La₄Ir₂Sn (space group Cmcm, orthorhombic) by r2SCAN → interband ε2 (0.5 eV) 46, interband ε2 (0.75 eV) 22, interband ε2 (1 eV) 27, interband ε2 (1.25 eV) 25, interband ε2 (1.5 eV) 25, interband ε2 (2 eV) 16
Ag2Zn2Ga (space group C2/c) by r2SCAN → interband ε2 (3 eV) 13, interband ε2 (5 eV) 2.8
Ba₃Pd₄Sn₂ (space group C2/m, monoclinic) by r2SCAN → interband ε2 (3 eV) 8.5, interband ε2 (5 eV) 4.5
SrPdAs₂ (space group Cmcm, orthorhombic) by r2SCAN → interband ε2 (0.5 eV) 65, interband ε2 (0.75 eV) 38, interband ε2 (1 eV) 26, interband ε2 (1.25 eV) 16, interband ε2 (1.5 eV) 11, interband ε2 (2 eV) 8.8
Pd₂Ag₄Au₃ (space group C2/m, monoclinic) by r2SCAN → interband ε2 (0.5 eV) 75, interband ε2 (0.75 eV) 24, interband ε2 (1 eV) 16, interband ε2 (1.25 eV) 9.5, interband ε2 (1.5 eV) 11, interband ε2 (2 eV) 11
Mg₃Si₂ (space group P4/mbm, tetragonal) by r2SCAN → interband ε2 (3 eV) 23, interband ε2 (5 eV) 5.5
CrRu₃ (space group P6₃/mmc, hexagonal) by r2SCAN → interband ε2 (3 eV) 36, interband ε2 (5 eV) 8.6
SrLaPd₄In₂ (space group P6̄m2, hexagonal) by r2SCAN → interband ε2 (0.5 eV) 90, interband ε2 (0.75 eV) 32, interband ε2 (1 eV) 13, interband ε2 (1.25 eV) 9.9, interband ε2 (1.5 eV) 8.7, interband ε2 (2 eV) 8.8
Sc₃Ni₇Al₂ (space group R3̄m, rhombohedral) by r2SCAN → interband ε2 (0.5 eV) 91, interband ε2 (0.75 eV) 57, interband ε2 (1 eV) 43, interband ε2 (1.25 eV) 34, interband ε2 (1.5 eV) 34, interband ε2 (2 eV) 15
TaPd2Cu2 (space group C2/m) by r2SCAN → interband ε2 (3 eV) 18, interband ε2 (5 eV) 9.4
Zr5Ge2Te (space group I4/mcm) by r2SCAN → interband ε2 (0.5 eV) 69, interband ε2 (0.75 eV) 31, interband ε2 (1 eV) 29, interband ε2 (1.25 eV) 26, interband ε2 (1.5 eV) 22, interband ε2 (2 eV) 18
Sr₂Pd₅Si₄ (space group Cmce, orthorhombic) by r2SCAN → interband ε2 (3 eV) 7.7, interband ε2 (5 eV) 6.6
Cu₂AsO₄ (space group I4₁/amd, tetragonal) by r²SCAN+U → interband ε2 (3 eV) 1.2, interband ε2 (5 eV) 2.9
MgCu₄Al (space group F4̄3m, cubic) by r2SCAN → interband ε2 (3 eV) 12, interband ε2 (5 eV) 4.9
Nb2MoCu (space group P4/mmm) by r2SCAN → interband ε2 (3 eV) 25, interband ε2 (5 eV) 15
MgHf₂TiN₄ (space group Imma, orthorhombic) by r2SCAN → interband ε2 (0.5 eV) 7.3, interband ε2 (0.75 eV) 20, interband ε2 (1 eV) 8.1, interband ε2 (1.25 eV) 4.2, interband ε2 (1.5 eV) 2.6, interband ε2 (2 eV) 2.1
Ti₂TaNi₉ (space group P4/mmm, tetragonal) by r2SCAN → interband ε2 (3 eV) 24, interband ε2 (5 eV) 7.4
SrLa3Mg4 (space group Pmmm) by r2SCAN → interband ε2 (3 eV) 9.2, interband ε2 (5 eV) 3.9
Nd₂Zn₆Ge₃ (space group P6̄2m, hexagonal) by r2SCAN → interband ε2 (3 eV) 22, interband ε2 (5 eV) 8.2
Hg₄Br (space group C2/m, monoclinic) by r²SCAN+rVV10 → interband ε2 (0.5 eV) 0.18, interband ε2 (0.75 eV) 1.6, interband ε2 (1 eV) 5.5, interband ε2 (1.25 eV) 9.5, interband ε2 (1.5 eV) 14, interband ε2 (2 eV) 11
SrAuAl (space group P6̄m2, hexagonal) by r2SCAN → interband ε2 (0.5 eV) 39, interband ε2 (0.75 eV) 32, interband ε2 (1 eV) 13, interband ε2 (1.25 eV) 18, interband ε2 (1.5 eV) 15, interband ε2 (2 eV) 8.2
Ni₂CuAuZn₄ (space group R3̄m, rhombohedral) by r2SCAN → interband ε2 (3 eV) 11, interband ε2 (5 eV) 7.2
La₂Ir₃Ga (space group R3̄m, rhombohedral) by r2SCAN → interband ε2 (3 eV) 19, interband ε2 (5 eV) 8.9
Ti2RuZn (space group P4/mmm) by r2SCAN → interband ε2 (3 eV) 18, interband ε2 (5 eV) 9.7